First-principles data

With time-dependent LDA, we obtain for Li2HCl (R-3m) a position of the main maximum of −Im(1/ε) in TD-DFT of 17.0 eV.
With time-dependent LDA, we obtain for hexagonal MoOsB₄ (molybdenum osmium boride) (P-6m2) a position of the main maximum of −Im(1/ε) in TD-DFT of 26.6 eV.
With time-dependent LDA, we obtain for tetragonal Mo₂TcAlSi₅ (molybdenum technetium aluminum silicide) (I4mm) a position of the main maximum of −Im(1/ε) in TD-DFT of 21.4 eV.
With time-dependent LDA, we obtain for tetragonal LiAlCl₄ (lithium aluminum chloride) (P-42c) a position of the main maximum of −Im(1/ε) in TD-DFT of 19.7 eV.
Calculations on cubic K₂SCl₆ (Fm-3m) with time-dependent LDA yield a position of the main maximum of −Im(1/ε) in TD-DFT of 23.9 eV.
Calculations on tetragonal Mo₂B (molybdenum boride) (I4/m) with time-dependent LDA yield a position of the main maximum of −Im(1/ε) in TD-DFT of 25.2 eV.